URhGa5 in P4/mmm was studied in DFT-HSE06, where its volume of the conventional unit cell equals 124.3 Å³ and its number of atoms in the cell equals 7. NiSiP2 in P3m1 was studied in DFT-PBEsol, where its unit cell volume equals 65.70 Å³ and its number of formula units Z equals 1. Within r2SCAN+U, Ba(VO)2(AsO4)2 in Cc is found to have a volume of the unit cell (120 atoms) of 1573 Å³. Within HSE12s+SOC, LiAgPb2S3 in Cm is found to have a volume of the unit cell (Z = 2) of 341.8 Å³ and a volume per atom of 24.41 Å³. Zn3BN3 in P4/mmm was studied in DFT-r2SCAN, where its volume of the conventional unit cell (7 atoms) equals 72.87 Å³. Within r2SCAN+rVV10, Pb3LaTe4 in Pm-3m is found to have a unit cell volume (Z = 1) of 277.8 Å³ and a volume per atom of 34.72 Å³. InPTe4 in P-42c was studied in r2SCAN+rVV10, where its unit cell volume (12 atoms) equals 445.1 Å³. Within r2SCAN+rVV10, PbBi2CuO5 in P-4 is found to have a volume of the conventional unit cell of 269.8 Å³ and a number of formula units Z of 2.